Computed values

Calculations on OSc2 (I4_1/amd) with r²SCAN yield a ρ_ph(300 K) along the best-conducting direction (r2SCAN, SOC-corrected where applicable) of 39.81 μΩ·cm.
Calculations on B10Sc7Zn2 (Cmmm) (spin-orbit: if heavy) with r²SCAN yield a ρ_ph(300 K) along the best-conducting direction (r2SCAN, SOC-corrected where applicable) of 16.03 μΩ·cm, a resistivity anisotropy ρ_max/ρ_min (r2SCAN, with any spin-orbit correction) of 4.67, an electrical resistivity due to phonon scattering at 77 K in the Ziman approximation, using r2SCAN with any correction for spin-orbit interaction of 1.86 μΩ·cm, a temperature coefficient of the phonon-limited resistivity at 300 K of 0.462 % per K, a Drude momentum relaxation time of electrons at 300 K in r2SCAN, with any spin-orbit coupling correction included of 13.7 fs and a plasma frequency (r2SCAN, with any SOC correction) of 4.05 eV.
Calculations on CSiV3 (Cmcm) with r²SCAN yield a ρ_ph(300 K) along the best-conducting direction (r2SCAN, SOC-corrected where applicable) of 28.09 μΩ·cm.
With r²SCAN, we obtain for CaPdZn (Pnma) a ρ_ph(300 K) along the best-conducting direction (r2SCAN, SOC-corrected where applicable) of 8.42 μΩ·cm.
Calculations on C6Nb5Ti (C2/m) with r²SCAN yield a ρ_ph(300 K) along the best-conducting direction (r2SCAN, SOC-corrected where applicable) of 22.95 μΩ·cm.